Calculated properties

Crystal	Space group	System	Theory	Result
BaZnAsF	P4/nmm	(100) surface, ending in BaZnAsF over BaZnAsF, from the bulk band edges	HSE06	surface IP 3.70 eV
Ga6Yb	P4/nbm, No. 125	-	r2SCAN	formation energy -0.31 eV atom⁻¹